Calculated properties

Task: estimate the r2SCAN+rVV10 result for the 119Sn Mössbauer spectrum of SnPu₃Rb₃Te₈ (R-3m).
Answer: Sn isomer shift relative to CaSnO₃ or SnO₂ 2.36 mm/s, Sn quadrupole splitting 0.20 mm/s, tin electric field gradient (Vzz) -2.46 ×10²¹ V/m² and EFG asymmetry parameter η at the Sn site 0.00

Task: estimate the r2SCAN result for the 119Sn Mössbauer spectrum of Sn₂ZnLi₂ (I4₁/amd).
Answer: Sn isomer shift relative to CaSnO₃ or SnO₂ 1.95 mm/s, Sn quadrupole splitting -1.29 mm/s, tin electric field gradient (Vzz) 13.7 ×10²¹ V/m² and EFG asymmetry parameter η at the Sn site 0.92